Q: What does r2SCAN+rVV10 give for CeCmPo6 in Amm2?
A: The cell volume (16 atoms) is 548.3 Å³.